First-principles data

Calculations on Li7TaO6 (R3) with r2SCAN (remark: with most of the surface rearranged) yield an elongation of the equilibrium crystal habit of 1.